Simulation summary

Calculations on V<sub>O</sub> in double perovskite Sr<sub>2</sub>ZnWO<sub>6</sub> (P2<sub>1</sub>/c, #14) (4e site, x = 0.31, y = 0.24, z = 0.03, in the growth limit that most favours the defect) with r²SCAN with HSE06 band edges (remark: The perfect crystal gains by a distortion that a defect or a carrier set off in another calculation, so it is probably unstable at 0 K, and these numbers are for the undistorted form) yield a formation energy E<sub>f</sub> of the defect with charge +2 for a Fermi level at the top of the valence band of -4.81 eV, a formation energy E<sub>f</sub> of the defect with charge +1 for a Fermi level at the top of the valence band of -1.25 eV, a formation energy E<sub>f</sub> of the defect with charge 0 for a Fermi level at the top of the valence band of 2.30 eV and a formation energy E<sub>f</sub> of the defect with charge -1 for a Fermi level at the top of the valence band of 6.26 eV.
With r2SCAN, we obtain for CaZrSb (P4/nmm) a resistivity ρ at 300 K of 26 μΩ·cm.
Calculations on hexagonal YB<sub>2</sub>(10-11) covered by CsCl-type HoRh(110) with r²SCAN+rVV10 yield an ideal work of separation (W<sub>sep</sub>) of 3.00 J/m2, a smallest cross-interface atomic separation of 2.64 Å and a Φ(film) − Φ(substrate) of 0.473 eV.
Calculations on SrCa<sub>2</sub>Br<sub>6</sub> (C2/m, #12) with r²SCAN+rVV10 yield an E<sub>exfol</sub> of 9.8 meV/Å^2, a layer exfoliation energy (ΔE<sub>exf</sub>) of 54 meV/atom, a monolayer ionization energy of 7.96 eV and a single-layer electron affinity of 2.35 eV.
Calculations on Cd<sub>Mg</sub> (next to 12 Co, 3 Mg and 1 Nb) in Mg<sub>3</sub>NbCo<sub>8</sub> (P3m1, #156) (1/9 substitution) with r²SCAN+rVV10 (remark: doubtful: it includes the strain energy of another functional's geometry) yield a substitution energy of 0.3 eV.
With r2SCAN, we obtain for Sr<sub>8</sub>Ag<sub>2</sub>Zn (Cm, #8) a net magnetization of 0.0 μB per atom.
Calculations on CdAgPt<sub>2</sub>In<sub>2</sub> (P-4m2, #115) with PBEsol yield a C<sub>33</sub> of 120.7 GPa, a C<sub>44</sub> of 9.21 GPa, a Poisson's ratio (Voigt–Reuss–Hill average) of 0.449, a longitudinal wave velocity of the polycrystalline aggregate of 3.307 km/s, a polycrystalline transverse sound velocity of 1.004 km/s and a Debye temperature from elastic constants of 123.7 K.
Calculations on CaPtAs2O8 (C2/m) with GW (G0W0 from r²SCAN) yield a calculated energy band gap of 3.7 eV.
Calculations on Rh10GeAs4 (R-3m) with r2SCAN yield a spectral position of the reflectivity minimum of 420 nm and a dip reflectivity R<sub>dip</sub> of 37 %.
Calculations on the YSc<sub>2</sub>In<sub>2</sub>N<sub>5</sub>(110) surface (I4/mmm, #139) (4.6-Å-thick slab) with r2SCAN yield a mean nearest-neighbour distance of 2.219 Å, a height difference between the highest and lowest nuclei in the film of 2.488 Å and a separation of the closest pair of atoms of 2.116 Å.
Calculations on MnGa2 (P4/mmm) with r2SCAN yield a bulk modulus B<sub>0</sub> of 83 GPa.
Calculations on electron transport in C<sub>10</sub>H<sub>14</sub>B<sub>2</sub>CdCl<sub>4</sub>N<sub>2</sub>O<sub>4</sub> (P-1, #2) with HSE06 with spin–orbit coupling yield an absolute Seebeck coefficient S(T = 300 K) at doping level N = 1e+18 cm⁻³ of -629 μV/K, an absolute Seebeck coefficient S(T = 300 K) at doping level N = 1e+19 cm⁻³ of -431 μV/K, an absolute Seebeck coefficient S(T = 300 K) at doping level N = 1e+20 cm⁻³ of -234 μV/K and an absolute Seebeck coefficient S(T = 300 K) at doping level N = 1e+21 cm⁻³ of -64 μV/K.
With HSE06, we obtain for Na<sub>2</sub>AgSiO<sub>4</sub> (C2/c, #15) a calculated energy band gap of 1.9 eV.
Calculations on BaUTaO<sub>6</sub> (P-31c, #163) with r²SCAN+U yield a magnetic moment at the U site of 0.90 Bohr magnetons.
With HSE06, we obtain for the (B<sub>Si</sub>–V<sub>N</sub>) defect complex in Si<sub>2</sub>N<sub>2</sub>O (Cmc2<sub>1</sub>, #36) (remark: B_Si–v_N can rearrange into a lower defect; shallow levels aren't counted) a minimum stable defect charge q of -2 e.
With r²SCAN with HSE06 band edges, we obtain for N on S's site in Al2CS (P-4m2) (remark: further charges may be stable) an E(0/-1) - E<sub>VBM</sub> of 0.36 eV and an E<sub>CBM</sub> - E(0/-1) of 0.83 eV.